DFT-r2SCAN predicts that Ga₂ZnNiBa (space group P4/mmm) has a Fermi-level DOS projected onto Ba 5d orbitals (per eV per Ba atom) of 0.53, a Fermi-level DOS projected onto Ni 3d orbitals (per eV per Ni atom) of 0.39, a Fermi-level DOS projected onto Zn 3d orbitals (per eV per Zn atom) of 0.005, a Fermi-level DOS projected onto Ga 4s orbitals (per eV per Ga atom) of 0.020 and a Fermi-level DOS projected onto Ga 4p orbitals (per eV per Ga atom) of 0.34. DFT-r2SCAN gives GdBaCl₅ (space group C2/c) (remark: the magnetic order is undecided) a largest site-resolved magnetic moment of 6.97 Bohr magnetons, a saturation magnetisation μ_0M_s of 0.45 T and an energy of the lowest non-ferromagnetic order relative to the ferromagnetic state of 0.0 meV per magnetic atom. DFT-HSE06 predicts that lutetium sesquisulfide (space group Fddd) (remark: doubtful) has an imaginary part of the refractive index at 193 nm of 1.123. DFT-r2SCAN predicts that the V_W (q = 0) defect in tetragonal barium tungsten oxide (W-rich conditions) has an E_form of 13.28 eV. r2SCAN+rVV10 predicts that K3Pu2ZrSe6 (space group C2/m) has a saturation magnetisation μ_0M_s of 0.37 T and a Fermi-level spin polarization of 100 %. r2SCAN + spin-orbit coupling gives Cd₂Mg₂TeSe₃ (space group C2) a valence-band spin-orbit splitting Δ_SO of 0.51 eV, a spin-splitting energy ΔE (VB) of 0.00 meV, a valence-band spin-splitting strength α_v of 0.12 eV Å, a spin-splitting energy ΔE (CB) of 0.00 meV and a spin-splitting parameter α of the conduction band of 0.09 eV Å. DFT-r2SCAN predicts that CaB₂S₃O₁₃ (space group P2₁/m) has an occupation n_2p per B atom of 1.1, a B 2p-band center vs. VBM (occupied states) of -7.03 eV, an occupation n_3p per S atom of 1.3, a S 3p-band center vs. VBM (occupied states) of -6.51 eV, an occupation n_2p per O atom of 4.9 and an O 2p-band center vs. VBM (occupied states) of -3.09 eV. DFT-r2SCAN gives tetragonal niobium oxide phosphate a m*_DOS (electrons) of 5.0 m_0, a 300 K effective density of conduction-band states N_C of 2.8e+20 cm⁻³, a gap to the next-higher conduction band of 0.00 eV, an effective hole mass of 2.5 m_0, an effective hole mass for density of states calculations of 6.9 m_0 and a valence band effective density of states N_v at 300 K of 4.6e+20 cm⁻³.